First-principles data

crystal  space group  case  method  calculated electronic band gap [eV]
BiV0.5As0.5O4  I4_1/a, #88  disordered solid solution  HSE  3.67